Calculated properties

## V4SnO12 (C2, monoclinic)
DFT (r2SCAN) results
Kurtz–Perry effective second-harmonic generation coefficient dKP: 4.08 pm/V
largest second-harmonic generation d coefficient for all-parallel polarisations: 5.90 pm/V
Miller coefficient: 0.189 pm/V